DFT (r2SCAN) predicts that LaNi4P12 (space group Im-3) has a nearest neighbours (P–P) of 2.22 Å, a nearest neighbours (Ni–P) of 2.32 Å and a nearest neighbours (La–P) of 3.06 Å.

r2SCAN+SOC gives holes in SrCa2O3 (space group P-3m1) a Seebeck coefficient at 600 K (doping 1e+18 per cm³) of 767 μV/K, a Seebeck coefficient at 600 K (doping 1e+19 per cm³) of 568 μV/K, a Seebeck coefficient at 600 K (doping 1e+20 per cm³) of 372 μV/K and a Seebeck coefficient at 600 K (doping 1e+21 per cm³) of 191 μV/K.

DFT (r2SCAN) predicts that Ag2MoO5 (space group C2/c) has an energy above hull of 75 meV/atom, a cohesive energy of 4.27 eV/atom and a density of 5.30 g/cm³.

r2SCAN with HSE06's shift gives a-Sb–Te–Se (16 at.% Sb, 44 at.% Te and 40 at.% Se) (remark: a learned potential made the glass) a refractive index at 1550 nm of 4.329.

DFT-PBEsol predicts that CrNi6Sn (space group P4/mmm) (+2% uniaxial strain along [001]) has a net moment of 0.23 μB/atom.

r2SCAN+rVV10 gives CaSn2Te4 (space group Cmcm) a theoretical band gap with spin-orbit coupling of 0.00 eV.

Boltzmann equation in PET-MAD, on a structure that the potential relaxed and DFT didn't predicts that ZnBeTe2 (space group I-42d) (temperature: 300) has a mean lattice thermal conductivity at 300 K by the Boltzmann equation in a learned potential of 17.48 W/(m K), a lattice thermal conductivity in its best direction at 300 K by the Boltzmann equation in a learned potential of 18.06 W/(m K), a lattice thermal conductivity in its worst direction at 300 K by the Boltzmann equation in a learned potential of 16.33 W/(m K), a ratio of the best direction's lattice thermal conductivity to the worst's at 300 K by the Boltzmann equation in a learned potential of 1.11, a mean lattice thermal conductivity with one isotope of each element at 300 K by the Boltzmann equation in a learned potential of 18.41 W/(m K) and a mean width of the phonons, as a share of their frequency, at 300 K by the Boltzmann equation in a learned potential of 0.57 %.

DFT (r2SCAN) gives Ti2Fe2Co2InAl (space group P-4m2) a net moment of 0.00 μB/atom.

hybrid DFT (HSE06) predicts that trirutile-type lithium hexafluoromolybdate(IV) has a theoretical band gap of 2.12 eV.

DFT (r2SCAN) gives La2PdPtZn (space group P21/m) a reflectance (450 nm) of 43 %, a reflectance (550 nm) of 44 %, a reflectance (633 nm) of 50 % and a reflectance (650 nm) of 53 %.

PBE0 predicts that LiGaO2 (space group Pna21) has an elastic constant C33 of 163 GPa, an elastic constant C44 of 54.4 GPa and an elastic constant C66 of 55.5 GPa.

r2SCAN+rVV10 shifted to the HSE06 gap gives Y6CoCl10 (space group P-1) a refractive index at long wavelengths of 2.41, an electronic permittivity of 5.80, a refractive index at 589 nm of 2.16, a birefringence at long wavelengths of 0.134, a birefringence at 589 nm of 0.441 and an onset of direct absorption at 1 per μm of 0.88 eV.

GLLB-SC gives Ca2B2SiO7 (space group P-421m) (+2% uniaxial strain along [100]) (remark: doubtful) a hole mass (harmonic mean over directions) of 6.734 m_e.

r2SCAN+rVV10 predicts that Fm-3m YSe(100) on P-3m1 Nd2O2S(0001) (remark: this method failed a lab check: work of separation) has a work of separation of 0.89 J/m².

hybrid DFT (HSE06) gives Sr2Zn2As3 (space group C2/m) a theoretical least direct gap of 0.72 eV and a theoretical band gap with spin-orbit coupling of 0.66 eV.

r2SCAN with HSE06 band edges gives Hf_Ca in Ca2HfO4 (space group Pbam) (in the growth that favours it most) (remark: further charges may be stable) a formation energy with Fermi level at valence band top (charge +2) of -7.78 eV.